DFT results

1. silicon carbide (P-3m1): HSE06 hybrid DFT E_f -0.15 eV atom⁻¹ [measured: SiC (phase not stated): formation enthalpy -65.3 kJ/mol (298 K)]
2. Sc2H2IBr3 (P3m1): PET-MAD-S 1.6+D3(BJ) (machine-learned potential) c44 9.08 GPa, ν_VRH 0.237
3. GaB3N2Sb2 (Imm2): r2SCAN+D3(BJ) E_f 0.43 eV atom⁻¹
4. W2O2(PO4)(P2O7) (P-1): r2SCAN+U energy above the ground-state hull 1 meV atom⁻¹, crystal density 4.25 g/cm³
5. Tc3Te4Cl (P-1): r2SCAN+rVV10 energy above the ground-state hull 0.0 meV atom⁻¹, cohesive energy 4.38 eV atom⁻¹, crystal density 6.98 g/cm³, heat of formation with spin-orbit effects included -0.465 eV atom⁻¹
6. B2 YCu: r2SCAN+rVV10 a 3.448 Å [measured: a = 3.476 Å (CsCl type, 298 K)]
7. FeTaMoO6 (P42nm): r2SCAN+U minimum molybdenum–oxygen bond distance d_min 1.90 Å, minimum tantalum–oxygen bond distance d_min 1.95 Å, minimum iron–oxygen bond distance d_min 2.03 Å
8. amorphous H37Si35C28 at 2.169 g/cm³: r2SCAN with HSE06's shift (remark: a learned potential made the glass; this method failed a lab check: refractive index) n at 633 nm 2.336
9. cesium tellurium iodide (Fm-3m), Nb replacing Te: r2SCAN+rVV10 with HSE06 band edges zero-phonon line for electron capture in charge state +1 0.97 eV, Franck–Condon shift for electron capture at charge +1 0.25 eV, mean phonon energy ħω for electron capture at q = +1 11 meV, lower bound on the electron–phonon coupling strength (Huang–Rhys S) for electron capture at defect charge +1 23.1, classical energy barrier to non-radiative electron capture by the defect in charge state +1 0.52 eV, emission maximum assuming radiative electron capture by a center of charge +1 0.72 eV
10. BaMg2O3 (Immm), holes: HSE06 with spin–orbit coupling Seebeck coefficient at 300 K and a carrier concentration of 1e+18 cm⁻³ 514 μV K⁻¹, Seebeck coefficient at 300 K and a carrier concentration of 1e+19 cm⁻³ 319 μV K⁻¹, Seebeck coefficient at 300 K and a carrier concentration of 1e+20 cm⁻³ 146 μV K⁻¹, Seebeck coefficient at 300 K and a carrier concentration of 1e+21 cm⁻³ 96 μV K⁻¹
11. ZnVO3 (P-1): r2SCAN+U bulk modulus B0 56 GPa
12. ullmannite-type BiIrS, O replacing S, in the growth regime where the defect forms most readily: r2SCAN with HSE06 band edges (remark: further charges may be stable) defect formation energy ΔHD,q (q = 0, EF = EV) 1.79 eV